Computed values

Compound, Space group, Method, Result
CaAsP₂, "P1̄, triclinic", r²SCAN, unit-cell volume (8 atoms) 170.3 Å³
Tl₃TaSe₄, "I4̄3m, cubic", PET-MAD-S 1.6 (machine-learned potential), unit cell volume (16 atoms) 506.6 Å³
Sr₃Hg₂Sn₂, "Immm, orthorhombic", GGA-PBEsol, volume of the conventional unit cell 437.7 Å³; number of atoms in the cell 14; volume per atom 31.27 Å³
SbSeI, "Pmn2₁, orthorhombic", optB86b-vdW, unit cell volume 204.5 Å³; number of atoms in the cell 6
MoCrC2Se2, P2/m, GGA-PBE, unit cell volume 90.38 Å³; number of formula units Z 1
SrLu₂H₈, "P4/mmm, tetragonal", SOGGA, unit cell volume (Z = 1) 145.3 Å³; volume per atom 13.21 Å³
orthorhombic SiSe₂, -, optB88-vdW, unit cell volume 343.0 Å³; number of formula units Z 4
InGaTe₃, "Cmc2₁, orthorhombic", LDA, unit cell volume 608.9 Å³; number of formula units Z 4; volume per atom 30.44 Å³
CaY₃, "P6₃/mmc, hexagonal", r²SCAN, volume of the conventional unit cell (Z = 2) 280.0 Å³
NiPt₇, "Fm3̄m, cubic", r²SCAN, cell volume V 475.5 Å³; number of formula units Z 4
TaMo₂, "Fd3̄m, cubic", r²SCAN, unit-cell volume (Z = 8) 406.5 Å³; volume per atom 16.94 Å³
La₅IrGe₂, "Pbam, orthorhombic", r²SCAN, unit-cell volume 469.8 Å³; number of formula units Z 2; volume per atom 29.36 Å³
Mn3As2, P-3m1, r²SCAN+U, unit cell volume 99.20 Å³; number of formula units Z 1; volume per atom 19.84 Å³
CaSb2O6, P4/mmm, HSE, cell volume V 117.7 Å³; number of formula units Z 1
TiRuO₄, "I4₁/a, tetragonal", r²SCAN, volume of the conventional unit cell (48 atoms) 505.4 Å³; volume per atom 10.53 Å³
Ti₃SiSe₈, "C2/m, monoclinic", PET-OMat-S (machine-learned potential), unit cell volume 523.1 Å³; number of formula units Z 2
In₄NAs₂Sb, "R3m, rhombohedral", HSE, cell volume (hexagonal axes) 635.3 Å³; number of formula units Z 3
VBO₄, "I4₁/amd, tetragonal", r²SCAN, unit cell volume (Z = 4) 190.1 Å³
Ga₃P₂Sb, "Imm2, orthorhombic", r²SCAN, unit cell volume (Z = 2) 273.6 Å³
BaAg₂GaSe₄, "I4̄2m, tetragonal", PET-OMAD-S (machine-learned potential), unit-cell volume 402.2 Å³; number of atoms in the cell 16
Eu5Pd2, C2/c, PET-OMat-S (machine-learned potential), volume of the conventional unit cell (Z = 4) 909.3 Å³
Co3Si2, P-6m2, PET-OMat-S (machine-learned potential), cell volume (5 atoms) 59.33 Å³
AuGaTe₂, "P3m1, trigonal", LDA, conventional cell volume (Z = 1) 117.9 Å³
NbFe3Ni12, P4/mmm, r²SCAN, cell volume (Z = 1) 178.7 Å³
NaTa₁₄Nb₄S₄, "P4/mmm, tetragonal", r²SCAN, unit cell volume 428.3 Å³; number of atoms in the cell 23
Au2Ir2Te5, R3m, r²SCAN+rVV10, "cell volume V (hexagonal axes, Z = 3) 646.9 Å³"
Li₂Mn₂O₅, "C2/m, monoclinic", r²SCAN+U, volume of the unit cell (Z = 4) 338.0 Å³
Cu₂ZnTiS₄, "I4̄2m, tetragonal", rev-vdW-DF2, unit cell volume (16 atoms) 303.4 Å³
C₄H₉NO₂Te, "P1̄, triclinic", rVV10, unit cell volume 332.9 Å³; number of formula units Z 2
GaAlPSb, Pmm2, LDA, conventional cell volume 94.86 Å³; number of formula units Z 1; volume per atom 23.71 Å³
CeZr2CN2, C2/m, GGA-PBEsol, unit cell volume (24 atoms) 318.2 Å³; volume per atom 13.26 Å³
A15 Nb3Ga, Pm-3n, GGA-PBEsol, conventional cell volume (8 atoms) 134.0 Å³